First-principles data

BiAlPd2Hf2 (I-42d) was studied in r2SCAN, where its electron mass (in the ab plane) equals 0.42 m_e and its electron mass (along c) equals 1.2 m_e.

Within r2SCAN with HSE06 band edges, an O self-interstitial (O_i) in tetragonal LiBO2 is found to have a zero phonon line (electron capture at charge -1) of 4.61 eV and a relaxation energy (electron capture at charge -1) of 3.38 eV.

Within LDA, a neutral H interstitial in K2MgCl2I2 (I4/mmm) (35-atom cell, from the pure elements) (remark: doubtful: it includes the strain energy of another functional's geometry) is found to have a formation energy of 2.1 eV.

When VTl3S4 (I-43m) is measured, a = 7.497 Å (cubic) and the density is 6.24 g/cm³ (cubic). VTl3S4 (I-43m) was studied in r2SCAN, where its lattice constant a equals 7.590 Å, its density equals 6.018 g/cm³, its mean distance to the nearest neighbour equals 2.509 Å and its mean distance from S to its nearest neighbour equals 2.155 Å.

CaCoB (P4/nmm) was studied in r2SCAN+rVV10, where its volume equals 17 Å³ per atom.

PdIrB (Fdd2) was studied in r2SCAN, where its rms displacement at 298 K (Ir, a) equals 0.064 Å, its rms displacement at 298 K (Ir, b) equals 0.058 Å, its rms displacement at 298 K (Ir, c) equals 0.060 Å, its rms displacement at 298 K (Pd, a) equals 0.085 Å, its rms displacement at 298 K (Pd, b) equals 0.078 Å and its rms displacement at 298 K (Pd, c) equals 0.081 Å.

A (100)-oriented surface of Sc4TeS2 (Cmcm) (terminated by Sc4TeS2 over Sc4TeS2) was studied in r2SCAN, where its tensile surface stress averaged over directions equals 0.7 N/m.

K14Pb17O24 (P1) was studied in r2SCAN, where its density equals 6.12 g/cm³, its energy above competing phases equals 26 meV/atom and its cohesive energy equals 3.68 eV/atom.

Within HSE06, La2S2Se (Immm) is found to have a computed band gap of 3.0 eV.

GaPd6Sc (Cmmm) was studied in r2SCAN, where its states at the Fermi level equals 0.46 per eV per atom.

CoBiBa2O5 (Cmc2_1) was studied in r2SCAN, where its mean field temperature equals 388 K.

Within r2SCAN+rVV10, UCuRbTe3 (Cmcm) is found to have a field gradient Vzz (Rb) of -0.98 ×10²¹ V/m², a field gradient's asymmetry (Rb) of 0.41, a quadrupole coupling size (Rb) of 3.16 MHz, a highest NQR line (Rb) of 1.62 MHz, a field gradient Vzz (Cu) of -0.45 ×10²¹ V/m² and a field gradient's asymmetry (Cu) of 0.03.